First-principles data

Calculations on ScIn₃Br₆ (R-3) with vdW-DF-cx yield a cell volume V (hexagonal axes, Z = 3) of 1004 Å³ and a volume per atom of 33.47 Å³.
Calculations on ThGeSe (I4/mmm) with r2SCAN yield a cell volume V of 291.0 Å³ and a number of atoms in the cell of 12.
With r2SCAN, we obtain for LaIrZn₂ (R3m) a cell volume V (hexagonal axes, 12 atoms) of 249.4 Å³.
With r2SCAN+D3(BJ), we obtain for ZnGaAlS4 (I-4) a cell volume V (Z = 2) of 287.0 Å³.
Calculations on FeAuBrCl3 (P1) with r2SCAN+U+rVV10 yield a cell volume V of 158.9 Å³ and a number of atoms in the cell of 6.
Calculations on Sr₂MoCrO₆ (P4/mmm) with SCAN (remark: not the ground state; doubtful) yield a cell volume V (10 atoms) of 120.4 Å³.
Calculations on Ba3CeVS6 (R-3c) with r2SCAN+rVV10 yield a cell volume V (hexagonal axes) of 1704 Å³ and a number of atoms in the cell of 66.
Calculations on IrCo (I4₁/amd) with PET-OMat-S (machine-learned potential) yield a cell volume V (8 atoms) of 100.5 Å³.
Calculations on MgScPt (P-62m) with PET-OMat-S (machine-learned potential) yield a cell volume V (Z = 3) of 172.5 Å³.
Calculations on Cd2SeTe (R3m) with LDA yield a cell volume V (hexagonal axes) of 356.5 Å³ and a number of formula units Z of 3.
Calculations on NbSnSb (Fmmm) with r2SCAN+rVV10 yield a cell volume V of 525.1 Å³ and a number of atoms in the cell of 24.
With PET-OMat-S (machine-learned potential), we obtain for Ga₂AlAs₂N (Pm) a cell volume V (12 atoms) of 224.9 Å³.
With LDA, we obtain for rock-salt silver fluoride a cell volume V of 110.0 Å³ and a number of atoms in the cell of 8.
With GFN1-xTB (tight binding), we obtain for ZrPt₃S₆Se₂ (P3m1) (remark: doubtful: it relaxed to a cell whose proportions differ from the given one's by over 8%) a cell volume V of 216.2 Å³, a number of formula units Z of 1 and a volume per atom of 18.01 Å³.
With TPSS, we obtain for cadmium selenide (Fm-3m) a cell volume V of 186.9 Å³ and a number of formula units Z of 4.
With BLYP, we obtain for beta-NbPt₃ a cell volume V of 268.8 Å³, a number of atoms in the cell of 16 and a volume per atom of 16.80 Å³.